Calculated properties

Compound  Symmetry  Method  Remark  ω_max(Γ) [cm-1]
Fr2AgF6  I4/mmm  DFT (r2SCAN)  has imaginary modes; without LO-TO splitting  611
CoZn5  R32  DFT (r2SCAN)  without LO-TO splitting  239
VRuAs  F-43m, cubic  DFT-PBEsol  without LO-TO splitting  263
BaNb2N4  Cc, monoclinic  DFT (r2SCAN)  without LO-TO splitting  927